crystal	space group	functional	result
AlPSe	C2/m	r²SCAN+rVV10	exfoliation energy (E_exf) 14.6 meV/Å^2; energy of exfoliation 61 meV/atom; single-layer ionisation potential 5.19 eV; monolayer electron affinity χ 4.09 eV; monolayer thickness excluding van der Waals radii 3.29 Å
ScInTe₃	R3m	r²SCAN+rVV10	exfoliation energy (E_exf) 22.8 meV/Å^2
Ba₂IrAl	R3m	r²SCAN+rVV10	exfoliation energy (E_exf) 35.2 meV/Å^2; energy of exfoliation 143 meV/atom; single-layer work function Φ 2.46 eV; monolayer thickness excluding van der Waals radii 4.34 Å; relaxation strain of the exfoliated layer 1.1 %
PSeS3	P21/c	r²SCAN+rVV10	exfoliation energy (E_exf) 13.2 meV/Å^2; energy of exfoliation 60 meV/atom; single-layer ionisation potential 6.25 eV; monolayer electron affinity χ 4.12 eV
AgCuBr2	Cm	r²SCAN+rVV10	exfoliation energy (E_exf) 11.6 meV/Å^2; energy of exfoliation 43 meV/atom; exfoliation energy E_exf referenced to a more stable stacking sequence 16.8 meV/Å^2; electrostatic potential step across the monolayer 0.03 eV; monolayer thickness excluding van der Waals radii 3.66 Å
Nb₃Te₂	I4/mmm	vdW-DF3-opt2	exfoliation energy (E_exf) 29.58 meV/Å^2
Mg₄NiO₄(OH)₂	P3̄m1	r²SCAN+U+rVV10	exfoliation energy (E_exf) 40.4 meV/Å^2
Co₂VSe₃	P2₁/m	r²SCAN+rVV10	exfoliation energy (E_exf) 21.15 meV/Å^2
RbWOBr₄	C2/m	r²SCAN+U+rVV10	exfoliation energy (E_exf) 13.6 meV/Å^2; energy of exfoliation 59 meV/atom; single-layer ionisation potential 7.08 eV
ScNbS₄	C2/m	r²SCAN+rVV10	exfoliation energy (E_exf) 20.2 meV/Å^2; energy of exfoliation 74 meV/atom; exfoliation energy E_exf referenced to a more stable stacking sequence 20.7 meV/Å^2; single-layer ionisation potential 6.40 eV; monolayer electron affinity χ 6.22 eV